Computed values

We ran DFT-r2SCAN on Li2NbO3 [C2/m, no. 12] and found that its volume of the unit cell is 229.0 Å³ and its number of formula units Z is 4.

We ran DFT-r2SCAN on Hf2Cu5Zn5 [Pmmm] and found that its volume of the unit cell is 169.7 Å³, its number of atoms in the cell is 12 and its volume per atom is 14.14 Å³.

When CuMoO3 [C2/c, no. 15] is calculated with r2SCAN+U, the volume of the unit cell is 215.4 Å³ and the number of formula units Z is 4.

We ran DFT-PBEsol on Cs3NaS2 [P-4m2, no. 115] and found that its volume of the unit cell is 233.6 Å³, its number of formula units Z is 1 and its volume per atom is 38.94 Å³.

When MgSnO3 [C2/m, no. 12] is calculated with DFT-PBE, the volume of the unit cell (Z = 4) is 245.9 Å³.

We ran rev-vdW-DF2 on GeSi3O8 [C2/m, no. 12] and found that its volume of the unit cell is 201.0 Å³ and its number of formula units Z is 2.

We ran DFT-HSE06 on NbRh [P2/m, no. 10] and found that its volume of the unit cell (6 atoms) is 92.91 Å³.

When BaPtTe6 [P-1, no. 2] is calculated with DFT-PBEsol, the volume of the unit cell (Z = 1) is 307.2 Å³.

We ran DFT-PBE on ScBP2 [C2/m, no. 12] and found that its volume of the unit cell is 236.1 Å³ and its number of atoms in the cell is 16.

When hexagonal Ge2Sb2Te5 [P-3m1] is calculated with rVV10, the volume of the unit cell is 284.1 Å³ and the number of atoms in the cell is 9.

When AlGa3B4N4P4 [P-6m2] is calculated with PBE+D3(BJ), the volume of the unit cell is 234.7 Å³ and the number of formula units Z is 1.

We ran DFT-HSE06 on RbKNaSb [F-43m, no. 216] and found that its volume of the unit cell is 557.6 Å³ and its number of formula units Z is 4.

We ran DFT (LDA) on TaPt [Cmcm, no. 63] and found that its volume of the unit cell is 127.6 Å³ and its number of formula units Z is 4.

We ran AM05 on SrCaPt6Ga4 [P6/mmm] and found that its volume of the unit cell is 213.0 Å³ and its number of formula units Z is 1.

When ordered Sn2.5Si0.5Pb2 [R3m, no. 160] is calculated with AM05, the volume of the unit cell (hexagonal axes, 30 atoms) is 1095 Å³.

We ran PET-MAD-S 1.6 (machine-learned potential) on YRu4P2 [P42/mnm, no. 136] and found that its volume of the unit cell (Z = 2) is 209.4 Å³.